Calculated properties

We ran DFT (PBEsol) on CaO₅Pb₂ in C2/c and found that its cell volume V (Z = 4) is 491.8 Å³ and its volume per atom is 15.37 Å³. We ran MS2 on NaLi3H4 in Pm-3m and found that its cell volume V is 76.31 Å³ and its number of formula units Z is 1. When Au₈MnNiSc₂ in I4/mmm is calculated with HSE06 hybrid DFT, the cell volume V is 421.4 Å³ and the number of atoms in the cell is 24. We ran SevenNet-0+D3(BJ) (machine-learned potential) on LiAlS2O8 in C2/m and found that its cell volume V (Z = 2) is 251.0 Å³ and its volume per atom is 10.46 Å³. When Sc2AuSn in F-43m is calculated with PET-MAD-S 1.6 (machine-learned potential), the cell volume V (16 atoms) is 334.8 Å³. We ran r2SCAN+rVV10 on ClFO₆Te₂Y₆ in R3m and found that its cell volume V (hexagonal axes, 48 atoms) is 856.3 Å³. When MgNi₂Pd₈ in P1̄ is calculated with r2SCAN meta-GGA, the cell volume V is 158.6 Å³ and the number of atoms in the cell is 11. We ran r2SCAN meta-GGA on Pb₂S₃Sn₂Te in P4/mmm and found that its cell volume V is 223.4 Å³, its number of atoms in the cell is 8 and its volume per atom is 27.92 Å³.